{"formula": "SbS2", "sg": "C2/m", "xc": "r²SCAN+rVV10", "volume [Å³ per atom]": 24}
{"formula": "alpha-MoO3", "sg": "Pnma", "case": "(100) surface, ending in O over Mo", "xc": "r²SCAN+rVV10", "surface energy [J/m²]": 0.2}
{"formula": "BeGeAs2", "sg": "I-42d", "case": "As vacancy", "xc": "r²SCAN with HSE06 band edges", "transition level above valence band (+1/0) [eV]": 0.12, "transition level below conduction band (+1/0) [eV]": 1.18, "transition level above valence band (0/-1) [eV]": 0.58, "transition level below conduction band (0/-1) [eV]": 0.72}
{"formula": "La2C", "sg": "Cmce", "xc": "r²SCAN+rVV10", "remark": "elastically unstable", "density [g/cm³]": 5.83}
{"formula": "zircon-type calcium chromate", "case": "p-type carriers", "xc": "HSE06+SOC", "Seebeck coefficient at 900 K (doping 1e+18 per cm³) [μV/K]": 877, "Seebeck coefficient at 900 K (doping 1e+19 per cm³) [μV/K]": 679, "Seebeck coefficient at 900 K (doping 1e+20 per cm³) [μV/K]": 481, "Seebeck coefficient at 900 K (doping 1e+21 per cm³) [μV/K]": 286}
{"formula": "Sr5P8", "sg": "C2/m", "xc": "r²SCAN+rVV10", "bulk modulus [GPa]": 51}
{"formula": "NbFeTe5", "sg": "P2_1/m", "xc": "r²SCAN+rVV10", "magnetic moment [μB per atom]": 0.0}
{"formula": "TlCuSb2S4", "sg": "Cmcm", "xc": "DFT (r2SCAN)", "mean Bader basin volume (Tl) [Å³]": 29.4, "mean Bader basin volume (Cu) [Å³]": 13.1, "mean Bader basin volume (Sb) [Å³]": 20.4, "mean Bader basin volume (S) [Å³]": 25.9}
{"formula": "AgLa3SiS7", "sg": "P6_3", "xc": "DFT (r2SCAN)", "magnetic moment [μB per atom]": 0.0}
{"formula": "Pd3MnCa2As4", "sg": "P-4m2", "case": "neutral Pd on the As site (PdAs) (site 2 of 3), 30-atom simulation cell, with respect to the elemental phases", "xc": "r²SCAN+rVV10", "remark": "doubtful: it includes the strain energy of another functional's geometry", "formation energy [eV]": 0.4}
{"formula": "V2BaTeO8", "sg": "C2/m", "xc": "DFT (r2SCAN)", "hole mass (along b) [m_e]": 2.3, "hole mass (along [101]) [m_e]": 2.6, "hole mass (at 6° from [10−1]) [m_e]": 7.1}
{"formula": "Cs4HBr2F", "sg": "P2/m", "xc": "r²SCAN+rVV10", "electron density of states mass [m_e]": 0.67, "effective density of conduction states at 300 K [per cm³]": 1.4e+19, "distance to the next conduction band [eV]": 0.38, "hole mass [m_e]": 5.8, "hole density of states mass [m_e]": 5.0, "effective density of valence states at 300 K [per cm³]": 2.8e+20}
{"formula": "V2SiC", "sg": "P6_3/mmc", "case": "neutral Si-site vacancy (v_Si)", "xc": "r²SCAN with the RPA's correction", "energy of a vacancy of Si with the RPA's correction [eV]": 1.17}
{"formula": "GaInAsP", "sg": "P-4m2", "case": "+0.75% strain applied along the [001] axis", "xc": "GFN1-xTB (tight binding)", "remark": "without LO-TO splitting", "highest zone-center phonon [cm⁻¹]": 348}
{"formula": "Be2C", "sg": "Fm-3m", "case": "V on Be's site, in the growth that favours it most", "xc": "r²SCAN with HSE06 band edges", "formation energy with Fermi level at valence band top (charge +3) [eV]": 2.38, "formation energy with Fermi level at valence band top (charge +2) [eV]": 2.67, "formation energy with Fermi level at valence band top (charge +1) [eV]": 3.24, "formation energy with Fermi level at valence band top (charge 0) [eV]": 4.87, "formation energy with Fermi level at valence band top (charge -1) [eV]": 6.95, "formation energy with Fermi level at valence band top (charge -2) [eV]": 9.39}
{"formula": "Ru3Co3Nb2", "sg": "Pmmm", "xc": "DFT (r2SCAN)", "shear modulus [GPa]": 116, "Young's modulus [GPa]": 295, "Poisson ratio": 0.27, "density [g/cm³]": 10.2, "hydrostatic bulk modulus [GPa]": 218, "universal anisotropy index": 0.77}